Computed values

Q: What does HSE06 hybrid DFT give for Sb on the Nb site in a-Nb2O5 (mean over sites) (remark: this method failed its lab check; a learned potential made the glass)?
A: The effective Hubbard correlation energy U of the defect in the -1 charge state is -1.57 eV.

Q: What does r2SCAN meta-GGA give for Pd7W (space group I4/mmm)?
A: The imaginary part of the dielectric constant due to interband transitions at 3 eV is 18 and the imaginary part of the dielectric constant due to interband transitions at 5 eV is 5.9.

Q: What does DFT (PBEsol) give for Sc6AsPS4 (space group C2/m)?
A: The min. optical phonon freq. at Γ (imag. as negative) is 132.7 1/cm.

Task: estimate the r2SCAN meta-GGA result for CoFe2Zn (space group P4mm).
Answer: volume per atom 12 Å3/atom

Task: estimate the r2SCAN meta-GGA result for Y2Ir2Zn3 (space group C2/m).
Answer: Y 4d projected DOS at the Fermi level (states/eV per Y atom) 0.62, Ir 5d projected DOS at the Fermi level (states/eV per Ir atom) 0.37 and Zn 3d projected DOS at the Fermi level (states/eV per Zn atom) 0.012

Task: estimate the r2SCAN with HSE06 band edges result for F on the O site in monoclinic barium magnesium disilicate (site 8f at 0.11 0.13 0.13, in the growth that favours it most).
Answer: defect formation enthalpy with the Fermi energy at midgap 0.01 eV

Q: What does r2SCAN meta-GGA give for F6PbSr2 (space group Immm) (at 300 K)?
A: The κL,a is 3.3 W/mK, the κph ∥ b is 2.5 W/mK and the c-axis phonon thermal conductivity kph is 2.5 W/mK.

Q: What does r2SCAN with spin–orbit coupling give for holes in InGaAl2O6 (space group C2/c)?
A: The peak τ-scaled power factor σS²/τ at room temperature is 7.8 ×10¹⁰ W/(m K² s), the peak τ-scaled power factor σS²/τ at 600 K is 11 ×10¹⁰ W/(m K² s) and the peak τ-scaled power factor σS²/τ at 900 K is 11 ×10¹⁰ W/(m K² s).

Task: estimate the r2SCAN+rVV10 result for As2N3Sr8 (space group C2/m).
Answer: shortest Sr–N distance 2.57 Å and shortest Sr–As distance 3.10 Å

Task: estimate the r2SCAN meta-GGA result for Ga2GeN4Zn (space group I-42m).
Answer: refractive index for light polarized perpendicular to the c axis 2.357 and refractive index for light polarized along the c axis 2.363

Q: What does r2SCAN meta-GGA give for FeRh4Zn2Si (space group P4/mmm)?
A: The principal EFG component Vzz at the Fe site is 1.27 ×10²¹ V/m², the ηQ(Fe) is 0.00, the principal EFG component Vzz at the Rh site is 1.15 ×10²¹ V/m², the ηQ(Rh) is 0.24, the principal EFG component Vzz at the Si site is 0.06 ×10²¹ V/m² and the ηQ(Si) is 0.00.

Task: estimate the r2SCAN+rVV10 result for C4H4FN3O (space group P21/c).
Answer: E_hull 187 meV atom⁻¹, E_coh per atom 4.91 eV/atom and ρ 1.82 g/cm^3

Q: What does r2SCAN meta-GGA give for the O(1s) photoemission peak of orthorhombic calcium titanium oxide (reference: IrO2, in space group 136)?
A: The EB referred to the valence-band maximum (VBM) is 527.40 eV, the core-level shift is -2.60 eV, the initial-state contribution to the binding energy shift is -3.79 eV and the screening contribution to the core-level shift is 1.19 eV.

Q: What does r2SCAN meta-GGA give for AcGe2PaPt2 (space group P-3m1)?
A: The principal EFG component Vzz at the Ac site is -18.1 ×10²¹ V/m², the ηQ(Ac) is 0.00 and the ηQ(Ge) is 0.00.

Q: What does ensemble Monte Carlo (on r2SCAN's valleys corrected by HSE06) give for In3LiMgP4 (space group I222) (bands: hse06, direction: fastest, kelvin: 300, field: 100, length: 50)?
A: The electron ⟨v⟩ over the first 50 nm travelled at F = 100 kV/cm is 3.19 10⁷ cm/s and the electron drift mobility in the field direction from Monte Carlo simulation is 1700 cm²/(V s).

Task: estimate the r2SCAN meta-GGA result for Sr3O(CO4) (space group I4/mcm) (remark: has imaginary modes).
Answer: electronic dielectric constant 3.34, refractive index (RI) 1.83, birefringence 0.004, optical reflectivity at photon energies below Eg 0.086, clamped-ion polarisability 12.2 Å³ per formula unit and maximum polar-mode LO frequency ωLO 1066 1/cm

Task: estimate the r2SCAN+rVV10 result for a-Hf22.5Sr12.4Ti2.6O62.5 (remark: a learned potential made the glass).
Answer: phonon heat capacity Cv(100 K) in the harmonic approximation 0.146 J g⁻¹ K⁻¹, phonon heat capacity Cv(150 K) in the harmonic approximation 0.209 J g⁻¹ K⁻¹, phonon heat capacity Cv(200 K) in the harmonic approximation 0.256 J g⁻¹ K⁻¹, phonon heat capacity Cv(250 K) in the harmonic approximation 0.290 J g⁻¹ K⁻¹, phonon heat capacity Cv(300 K) in the harmonic approximation 0.315 J g⁻¹ K⁻¹ and phonon heat capacity Cv(400 K) in the harmonic approximation 0.346 J g⁻¹ K⁻¹

Task: estimate the r2SCAN+rVV10 result for a neutral Cu interstitial in chromium pentafluoride (CrF5) (space group C2/c) (36-atom cell) (remark: doubtful: the moment doesn't fit the electron count, so bands are partly filled on this k-mesh).
Answer: total spin magnetic moment of the cell 10.2 μ_B and largest local spin magnetic moment μ_spin 1.548 μ_B

Q: What does DFT (PBEsol) give for BaNi3Si (space group P4/nmm)?
A: The volume per atom is 16 Å3/atom.

Task: estimate the r2SCAN+rVV10 result for C10H9BrO2 (space group P-1).
Answer: calculated energy band gap 2.1 eV

Task: estimate the HSE06 with spin–orbit coupling result for n-type conduction in InP5 (space group Pmc21).
Answer: S (900 K, doping 1e+18 cm⁻³) -427 μV K⁻¹, S (900 K, doping 1e+19 cm⁻³) -453 μV K⁻¹, S (900 K, doping 1e+20 cm⁻³) -269 μV K⁻¹ and S (900 K, doping 1e+21 cm⁻³) -124 μV K⁻¹

Q: What does PET-OMat-S+D3(BJ) (machine-learned potential) give for Cd2Hg2MgTe5 (space group R3m) (remark: without LO-TO splitting)?
A: The highest Γ-point phonon frequency is 261 1/cm.

Q: What does r2SCAN meta-GGA give for Li6Ni7 (space group R-3m)?
A: The ρ is 4.69 g/cm^3, the signed distance to the hull of all other phases (positive above) is 11 meV atom⁻¹, the E_coh per atom is 3.22 eV/atom and the Fermi-level density of states is 0.52 per eV per atom.

Task: estimate the r2SCAN+rVV10 shifted to the HSE06 gap result for C22H24CuN6O10 (space group P-1).
Answer: refractive index in the long-wavelength limit 1.66, electronic dielectric constant 2.76, real refractive index (589 nm) 1.69, double refraction at long wavelengths 0.267, birefringence at 589 nm 0.287 and Abbe number Vd 38